First-principles data

At the r²SCAN level, Ba4TiRu3O12 (R-3m) shows a magnetic moment per atom of 0.00 μB per atom.
At the r²SCAN+rVV10 level, rhombohedral Rb4La3CeSe8 (R-3m, No. 166) (temperature: 600 K) shows a phonon thermal conductivity (κ<sub>ph</sub>) of 1.4 W m-1 K-1, a lattice thermal conductivity κ<sub>l</sub> in the absence of isotopic disorder of 1.4 W m-1 K-1, a lattice thermal conductivity at a grain size of 100 nm of 1.2 W m-1 K-1, a phonon thermal diffusivity of 1.2 mm²/s, a volumetric heat capacity at constant volume of 1.23 MJ/(m³ K) and an anharmonic phonon line width in % of frequency (heat-capacity-weighted average) of 3.3.
According to r²SCAN+SOC, Ca2Pd2Ge (Fdd2) (remark: The undoped crystal's own electrons and holes change the coefficient by 10 μV/K or more up to 10²⁰ per cm³ at 300 K, up to 10²¹ at 600 K and up to 10²¹ at 900 K, and the second set's often at heavier doping and lower temperature too. Those values, of which some even have their sign reversed, hang on the overlap, and on giving electrons and holes the same relaxation time. HSE06 gives these bands no gap) has an undoped Seebeck coefficient at 300 K in the density-of-states scattering model of 41 μV K⁻¹, an undoped Seebeck coefficient at 600 K in the density-of-states scattering model of 50 μV K⁻¹ and an undoped Seebeck coefficient at 900 K in the density-of-states scattering model of 46 μV K⁻¹.
At the r²SCAN level, MgHf<sub>2</sub>Pd<sub>3</sub> (P4/mmm) shows a N_5d(E<sub>F</sub>) of Hf in states/(eV·Hf atom) of 1.11 and a N_4d(E<sub>F</sub>) of Pd in states/(eV·Pd atom) of 0.23.